At the r2SCAN+rVV10 level, NaPu2Cl8 (C2/m) shows a conventional cell volume (22 atoms) of 620.8 Å³. According to HSE06+D3, WMoSTeSe2 (Cm) has a conventional cell volume of 507.1 Å³, a number of formula units Z of 4 and a volume per atom of 21.13 Å³. According to r2SCAN+U, AgCoF₅ (No. 15) has a conventional cell volume (28 atoms) of 381.9 Å³. At the GGA-PBEsol level, Si₂CGe (No. 156) shows a conventional cell volume of 60.23 Å³ and a number of formula units Z of 1. At the r²SCAN level, Y2MnIr3Ge4 (P-4m2) shows a conventional cell volume of 178.7 Å³ and a number of formula units Z of 1. At the PET-MAD-S 1.6 (machine-learned potential) level, LaPt₄Pd (No. 216) shows a conventional cell volume of 440.0 Å³ and a number of formula units Z of 4. At the r²SCAN level, La₂AgZn₇ (No. 115) shows a conventional cell volume (10 atoms) of 197.4 Å³. At the r²SCAN level, Ca₂Tb₃GaSi₂ (No. 63) shows a conventional cell volume (Z = 4) of 836.2 Å³. According to WC, ScHfSb (No. 129) has a conventional cell volume of 134.3 Å³, a number of formula units Z of 2 and a volume per atom of 22.38 Å³. According to BEEF-vdW, hexagonal close-packed Al has a conventional cell volume (2 atoms) of 32.81 Å³. At the GGA-PBEsol level, ordered Sn₀.₂₅Si₀.₇₅O₂ (No. 65) shows a conventional cell volume (24 atoms) of 213.2 Å³. At the PET-OMat-S (machine-learned potential) level, CdHg₄ZnS₆ (No. 8) shows a conventional cell volume of 613.8 Å³ and a number of atoms in the cell of 24. According to mBEEF, Hf₄CO₃ (No. 123) has a conventional cell volume (Z = 1) of 92.79 Å³. At the r2SCAN+rVV10 level, K2AuBi (Cmcm) shows a conventional cell volume of 548.0 Å³ and a number of atoms in the cell of 16. According to SevenNet-l3i5+D3(BJ) (machine-learned potential), 2H-WSSe (P63mc) has a conventional cell volume of 110.3 Å³, a number of formula units Z of 2 and a volume per atom of 18.39 Å³. At the r2SCAN+U level, NiH₄As₂O₈ (No. 13) shows a conventional cell volume of 308.1 Å³ and a number of formula units Z of 2. According to r²SCAN, Pb4MgTi2WO12 (I4/mmm) has a conventional cell volume (40 atoms) of 499.2 Å³. At the PBE+D3 level, Ga₄Se₃S (No. 156) shows a conventional cell volume of 197.5 Å³ and a number of formula units Z of 1. At the rVV10 level, VSnSe₄ (No. 2) shows a conventional cell volume (6 atoms) of 144.5 Å³. According to r2SCAN+rVV10, Ag₂Nb₂S₅ (No. 62) has a conventional cell volume (Z = 4) of 723.6 Å³ and a volume per atom of 20.10 Å³. At the PET-OMAD-S+D3(BJ) (machine-learned potential) level, InGaS₂ (No. 164) shows a conventional cell volume of 179.3 Å³ and a number of formula units Z of 2. At the r²SCAN level, V₈CrW (No. 12) shows a conventional cell volume (20 atoms) of 265.9 Å³ and a volume per atom of 13.29 Å³. According to r²SCAN, TaGeSi (No. 43) has a conventional cell volume of 370.7 Å³ and a number of formula units Z of 8. According to r²SCAN, ordered Cd₀.₇₅Zn₀.₂₅S (No. 166) has a conventional cell volume (hexagonal axes, 24 atoms) of 463.0 Å³ and a volume per atom of 19.29 Å³.